C₂HgN₂ in I-42d by rev-vdW-DF2 (remark: doubtful: it relaxed to a cell whose proportions differ from the given one's by over 8%) -> unit cell volume (40 atoms) 852.9 Å³, volume per atom 21.32 Å³
Pb₄SnTe₅ in R-3m by DFT (r2SCAN) -> volume of the conventional unit cell (hexagonal axes, 30 atoms) 1032 Å³
HgCaC₄N₄S₄ in I-4 by vdW-DF3-opt1 -> unit-cell volume 513.9 Å³, number of atoms in the cell 28
NdScO₃ in Pnma by r2SCAN+D4 -> cell volume 257.8 Å³, number of atoms in the cell 20
CuAgCr₂Sn₂Se₈ in Imm2 by GAM -> unit cell volume (28 atoms) 709.6 Å³
NaBa₁₆Cu₃₁O₃₂ in C2/m by DFT (r2SCAN) -> volume of the conventional unit cell 2646 Å³, number of formula units Z 2
SrCo2Sb2 in I4/mmm by DFT (r2SCAN) -> conventional cell volume (10 atoms) 211.6 Å³
alpha-Bi2O3 in P21/c by r2SCAN+D4 -> unit cell volume (Z = 4) 328.0 Å³, volume per atom 16.40 Å³
Zr₂V₂CN₃ in Cmmm by DFT (LDA) -> volume of the conventional unit cell (16 atoms) 165.5 Å³
ordered CdSnSe₀.₅STe₀.₅ in P4mm by DFT-PBEsol -> conventional cell volume (8 atoms) 195.4 Å³, volume per atom 24.43 Å³
CaIr₂O₅ in P4/mmm by DFT (r2SCAN) -> volume of the conventional unit cell 97.04 Å³, number of formula units Z 1, volume per atom 12.13 Å³
ZrV in Pm-3m by DFT (r2SCAN) -> unit cell volume 39.10 Å³, number of formula units Z 1
NbZrN in P4/nmm by HSE12+SOC -> volume of the conventional unit cell (Z = 2) 87.80 Å³, volume per atom 14.63 Å³
Hf2TiPd4As4 in Pm by DFT-PBEsol -> unit cell volume 187.2 Å³, number of atoms in the cell 11
Sr₃LaAg₂Zn₂ in Cm by hybrid DFT (HSE06) -> conventional cell volume (16 atoms) 503.8 Å³, volume per atom 31.49 Å³
CrSn₂O₄(PO₄)₂ in P-1 by r2SCAN+rVV10 -> cell volume 477.0 Å³, number of atoms in the cell 34